DFT results

With r2SCAN+rVV10, we obtain for Cd(C4H3N2Cl)2(SCN)2 (space group P-1) a calculated least direct gap slope with log volume of 0.98 eV and a hydrostatic bulk modulus of 12.4 GPa.
Calculations on As2O3 (space group P21) with r2SCAN+rVV10 yield an elastic constant (C44) of 8.8 GPa, an elastic constant (C55) of 12.1 GPa, an elastic constant (C66) of 25.9 GPa, an elastic constant (C15) of -5.1 GPa, an elastic constant (C25) of 2.2 GPa and an elastic constant (C35) of -3.2 GPa.
With r²SCAN, we obtain for the 119Sn Mössbauer effect in S6SnV3 (space group P63/mcm, no. 193) an isomer shift against CaSnO3 or SnO2 (Sn) of 3.81 mm/s, a quadrupole splitting (Sn) of 0.22 mm/s, a field gradient Vzz (Sn) of -2.61 ×10²¹ V/m² and a field gradient's asymmetry (Sn) of 0.15.
With r²SCAN, we obtain for cubic spinel GeO4Zn2 a mean Bader basin volume (Zn) of 8.3 Å³, a mean Bader basin volume (Ge) of 7.9 Å³ and a mean Bader basin volume (O) of 11.9 Å³.